Computed values

Crystal  Symmetry  Functional  Electron density of states mass [m_e]  Effective density of conduction states at 300 K [per cm³]  Distance to the next conduction band [eV]  Hole mass [m_e]  Hole density of states mass [m_e]  Effective density of valence states at 300 K [per cm³]
KTaN2  I-42d  DFT (r2SCAN)  1.3  3.9e+19  0.26  1.1  2.0  6.9e+19